Computed values

With MACE-MPA-0 (machine-learned potential), we obtain for hexagonal InGaO3 [P63/mmc] a unit cell volume of 120.1 Å³ and a number of formula units Z of 2. With SevenNet-l3i5 (machine-learned potential), we obtain for orthorhombic La4PSb2As [Cmmm] a unit cell volume of 511.6 Å³ and a number of formula units Z of 2. Calculations on monoclinic CaMgO4 [P21/c] with HSE06 yield a unit cell volume (Z = 2) of 133.7 Å³. With r2SCAN+D3(BJ)-ATM, we obtain for Cu3CS4 [I-42m] a unit cell volume (16 atoms) of 242.6 Å³. With SOGGA, we obtain for orthorhombic Zr2Ti2Hg [Cmmm] a unit cell volume (Z = 4) of 386.5 Å³. With HSE06, we obtain for monoclinic Ag2MnO2 [C2/m] a unit cell volume of 134.2 Å³ and a number of atoms in the cell of 10. With r²SCAN, we obtain for Ca3SbBr3 [Pm-3m] a unit cell volume (Z = 1) of 227.1 Å³ and a volume per atom of 32.45 Å³. Calculations on hexagonal HgS [P63mc] with CHGNet 0.3.0 (machine-learned potential) yield a unit cell volume of 432.0 Å³, a number of formula units Z of 8 and a volume per atom of 27.00 Å³. Calculations on orthorhombic Sc3Zn3Ga [Imm2] with r²SCAN yield a unit cell volume of 256.9 Å³, a number of atoms in the cell of 14 and a volume per atom of 18.35 Å³. With r²SCAN, we obtain for ScBe5 [P6/mmm] a unit cell volume (Z = 1) of 62.46 Å³. With r2SCAN+rVV10, we obtain for TaNb2W2 [Cmcm] a unit cell volume (Z = 4) of 338.0 Å³ and a volume per atom of 16.90 Å³. With r2SCAN+U, we obtain for orthorhombic SrCoO2Br [Cmcm] a unit cell volume of 388.4 Å³ and a number of formula units Z of 4. Calculations on monoclinic TaO2 [P21/c] with r²SCAN yield a unit cell volume (Z = 4) of 140.6 Å³. With PBE, we obtain for GeHfO4 [Cmmm] a unit cell volume of 136.3 Å³, a number of formula units Z of 2 and a volume per atom of 11.36 Å³. Calculations on tetragonal Cs2NaNbSe4 [I-42m] with AM05 yield a unit cell volume of 572.3 Å³ and a number of formula units Z of 2. Calculations on orthorhombic Zr3TaTi4Si8 [Pmm2] with MACE-MPA-0 (machine-learned potential) yield a unit cell volume of 257.4 Å³, a number of atoms in the cell of 16 and a volume per atom of 16.09 Å³. With PET-OMat-S (machine-learned potential), we obtain for orthorhombic TiNbSiGe [Pmm2] (remark: doubtful: it relaxed to a cell whose proportions differ from the given one's by over 8%) a unit cell volume (4 atoms) of 64.89 Å³. Calculations on hexagonal LaNi2Ir3 [P6/mmm] with PBEsol yield a unit cell volume (Z = 1) of 95.52 Å³. Calculations on trigonal ordered Si0.5Sn0.5 [P3m1] with PBE yield a unit cell volume of 223.0 Å³ and a number of atoms in the cell of 8. Calculations on Al5Ge3 [P1] with PBEsol yield a unit cell volume (8 atoms) of 157.4 Å³ and a volume per atom of 19.67 Å³. With r2SCAN+U, we obtain for orthorhombic RaSrCu3AmO7 [Pmm2] a unit cell volume of 174.6 Å³ and a number of formula units Z of 1. Calculations on fluorite-type SnO2 with LDA yield a unit cell volume (Z = 4) of 131.4 Å³ and a volume per atom of 10.95 Å³. Calculations on rhombohedral Ti3Be4C5 [R-3m] with r²SCAN yield a unit cell volume (hexagonal axes, Z = 3) of 305.3 Å³ and a volume per atom of 8.480 Å³. With PET-MAD-S 1.6 (machine-learned potential), we obtain for cubic MgYCuGa [F-43m] a unit cell volume (16 atoms) of 306.6 Å³ and a volume per atom of 19.16 Å³.